PBEsol run on LuGaAl2O6 [Cm, #8] finished: unit-cell volume (Z = 2) = 224.1 Å³
r2SCAN run on RhBiAs [P21/c, #14] finished: unit-cell volume (Z = 4) = 251.9 Å³, volume per atom = 20.99 Å³
PBEsol run on CrCo2PdN [P4/mmm, #123] finished: unit-cell volume (Z = 1) = 53.35 Å³
AM05 run on ordered Ga0.5Al0.5As [P3m1, #156] finished: unit-cell volume = 183.2 Å³, number of atoms in the cell = 8
r2SCAN run on Sc7Ga5Ge6O30 [P1, #1] finished: unit-cell volume (48 atoms) = 576.2 Å³
PET-MAD-S 1.6 (machine-learned potential) run on CsTlIF2 [Imm2, #44] finished: unit-cell volume (Z = 4) = 617.6 Å³
SCAN run on SnBi [Fm-3m, #225] finished: unit-cell volume (8 atoms) = 247.6 Å³, volume per atom = 30.95 Å³
r2SCAN run on Ag7O8(O2) [R-3m, #166] finished: unit-cell volume (hexagonal axes, Z = 3) = 720.6 Å³